First-principles data

Crystal & Space group & Theory & Result \\
\hline
rhombohedral SnTl3K3Br8 & R-3m & r2SCAN+rVV10 shifted to the HSE06 gap & zero-frequency electronic refractive index 1.91; optical dielectric constant 3.66; index of refraction at 589 nm 1.98; Δn (long-wavelength limit) 0.021; Δn(589 nm) 0.025; ν_d 18 \\
AgTcH2F8 & P-1 & r2SCAN+rVV10 shifted to the HSE06 gap & zero-frequency electronic refractive index 1.68; optical dielectric constant 2.83; index of refraction at 589 nm 2.24; Δn (long-wavelength limit) 0.143; Δn(589 nm) 0.876; direct absorption edge (α = 1 μm⁻¹) 2.08 eV \\
monoclinic C14H12Br2CoO6 & C2/c & r2SCAN+rVV10 shifted to the HSE06 gap & zero-frequency electronic refractive index 1.82; optical dielectric constant 3.32; index of refraction at 589 nm 1.89; Δn (long-wavelength limit) 0.323; Δn(589 nm) 0.369; ν_d 14 \\
tetragonal PtK5O2Te & P4/mmm & r2SCAN+rVV10 shifted to the HSE06 gap & zero-frequency electronic refractive index 1.85; optical dielectric constant 3.43; index of refraction at 589 nm 1.93; Δn (long-wavelength limit) 0.138; Δn(589 nm) 0.183; direct absorption edge (α = 1 μm⁻¹) 2.71 eV \\